r2SCAN with HSE06 band edges predicts that CuGaOS in No. 14 has a p-type Fermi-level pinning energy relative to the valence band maximum of -0.38 eV and an E$_C$ − E$_F$ at the n-type dopability limit of 0.49 eV.
r2SCAN with HSE06 band edges predicts that Cu$_2$CdSiSe$_4$ in No. 31 has a p-type Fermi-level pinning energy relative to the valence band maximum of 0.07 eV and an E$_C$ − E$_F$ at the n-type dopability limit of 0.71 eV.
r2SCAN with HSE06 band edges predicts that Lu3ScO6 in R-3 (remark: only lower bounds) has a p-type Fermi-level pinning energy relative to the valence band maximum of 0.51 eV and an E$_C$ − E$_F$ at the n-type dopability limit of -0.08 eV.
r2SCAN+rVV10 with HSE06 band edges predicts that ordered Mg$_{0.5}$Zn$_{0.5}$Se in No. 115 has a p-type Fermi-level pinning energy relative to the valence band maximum of 0.03 eV and an E$_C$ − E$_F$ at the n-type dopability limit of -0.11 eV.